Calculations on the (110) face of Mg8Au3Sn2 (Cmmm) (7.6 Å slab) with TM yield a DOS near E_F (about ±0.2 eV) of 0.483 states/eV per atom. With r²SCAN+rVV10, we obtain for the (001) face of lithium tellurite (C2/c) (Te-terminated, with O beneath, from the bulk band edges) a surface electron affinity χ of 1.78 eV. Calculations on Y5Al3C4 (P4/mbm) with DFT-r2SCAN yield a pressure coefficient dω/dp of the highest optical phonon of 8.9 cm-1/GPa, a Grüneisen parameter of the highest-frequency mode of 1.66, a γ_min for phonon modes with ω ≥ 50 cm-1 of -0.1 and a bulk modulus of elasticity of 108 GPa. Calculations on HfNi4Ga3 (P4/mmm) with DFT-r2SCAN yield an average volume per atom of 12.9 Å^3/atom. Calculations on Zr5CuSb3 (P6_3/mcm) with DFT-r2SCAN yield an rms vibrational amplitude of zirconium along a single axis at T = 298 K of 0.070 Å, an rms vibrational amplitude of copper along a single axis at T = 298 K of 0.090 Å and an rms vibrational amplitude of antimony along a single axis at T = 298 K of 0.070 Å. With DFT (LDA), we obtain for Cs2KVBr6 (Fm-3m) (opposite spins on successive (111) layers) a calculated energy band gap of 0.00 eV. Calculations on Ba4HfO6 (R-3c) with DFT-r2SCAN yield a pressure coefficient dω/dp of the highest optical phonon of 4.8 cm-1/GPa, a Grüneisen parameter of the highest-frequency mode of 0.68, a γ_min for phonon modes with ω ≥ 50 cm-1 of 0.6 and a bulk modulus of elasticity of 83 GPa. With HISS, we obtain for HfZrTiAlN (Pmma) (m/n superlattice, m = 2, n = 2) a DOS near E_F (about ±0.4 eV) of 0.371 states/eV per atom. With r²SCAN+SOC, we obtain for the (110) face of NbW2Mo (F-43m) (11.2 Å slab) a surface energy σ of 3.16 J/m2. Calculations on Ca8Ga2Al (C2/m) with DFT-r2SCAN yield a mean Bader atomic volume of calcium of 19.0 Å3, a mean Bader atomic volume of gallium of 60.8 Å3 and a mean Bader atomic volume of aluminum of 70.3 Å3. With rVV10, we obtain for Hf2TaSe3Te3 (P3m1) (-4.5% biaxial strain in the (0001) plane) a minimum optical phonon frequency ω_min at the Γ point (imaginary modes negative) of 18.03 cm-1. Calculations on CdIn7Ga2ON9 (Pmc2_1) with DFT-r2SCAN yield an average volume per atom of 14.7 Å^3/atom. With r²SCAN+rVV10, we obtain for AgCd2AlS4 (I-42m) a lattice thermal conductivity along the most conductive direction at room temperature (BTE, r2SCAN) of 2.01 W/m-K. With MACE-MPA-0 (machine-learned potential), we obtain for Ca2GeS4 (Fddd) a Hill shear modulus of 17.74 GPa, a Young's modulus E in the Hill approximation of 46.75 GPa, a Poisson's ratio (Hill) of 0.318, a speed of sound (longitudinal, polycrystalline) of 5.029 km s⁻¹, a speed of sound (shear waves, polycrystal) of 2.601 km s⁻¹ and a Debye temperature (elastic) of 294.8 K. With DFT-r2SCAN, we obtain for CaCu6Ga6 (Immm) an imaginary dielectric function ε_2 (interband only) at 0.5 eV of 71, an imaginary dielectric function ε_2 (interband only) at 0.75 eV of 59, an imaginary dielectric function ε_2 (interband only) at 1 eV of 53, an imaginary dielectric function ε_2 (interband only) at 1.25 eV of 43, an imaginary dielectric function ε_2 (interband only) at 1.5 eV of 32 and an imaginary dielectric function ε_2 (interband only) at 2 eV of 27. Calculations on Sr3Al2WO9 (P-3m1) with DFT-r2SCAN yield a minimum Al–O interatomic distance of 1.85 Å, a minimum W–O interatomic distance of 1.92 Å and a minimum Sr–O interatomic distance of 2.62 Å. Calculations on free carriers (electrons) in thorium nitride iodide (P4/nmm) with HSE06+SOC yield a peak relaxation-time-normalized power factor at room temperature with S at least 100 μV K⁻¹ in absolute value of 5.0 ×10¹⁰ W/(m K² s) and a peak relaxation-time-normalized power factor at 600 K with S at least 100 μV K⁻¹ in absolute value of 25 ×10¹⁰ W/(m K² s). With r²SCAN+U, we obtain for GaMoO4 (I41md) a magnetic moment per atom of 0.00 Bohr magnetons per atom. Calculations on SrCa11 (P6/mmm) with DFT-r2SCAN yield an average volume per atom of 44.6 Å^3/atom. With DFT-r2SCAN, we obtain for V4MoMn5 (P4/mmm) (remark: may be wrong, to judge by measurements) a Curie temperature of 2380 K, a magnetic transition temperature from mean-field theory (MFT) of 3630 K, a paramagnetic Curie temperature θ_p of -6500 K and a bandwidth of the spin-wave dispersion of 929 meV. Calculations on free carriers (electrons) in HgCdO2 (R-3m) with HSE06+SOC yield a thermoelectric power at 900 K and a carrier density of 1e+18 cm⁻³ of -511 μV/K, a thermoelectric power at 900 K and a carrier density of 1e+19 cm⁻³ of -315 μV/K and a thermoelectric power at 900 K and a carrier density of 1e+20 cm⁻³ of -139 μV/K. With DFT-PBEsol, we obtain for Mg2CdF6 (P-31m) a shear modulus of 36 GPa and a Young's modulus of 94 GPa. Calculations on the (10-1) face of ZnV4O11 (C2/m) with DFT-r2SCAN yield a surface energy σ of 0.37 J/m2. With r²SCAN+rVV10, we obtain for Sr4P (Fdd2) a shear modulus of 11.0 GPa, a Young's modulus of 27.6 GPa, a Poisson's ratio σ of 0.25, a density of 2.80 g cm⁻³, a bulk modulus −V(∂P/∂V) of 18.6 GPa and a universal elastic anisotropy index of 0.58.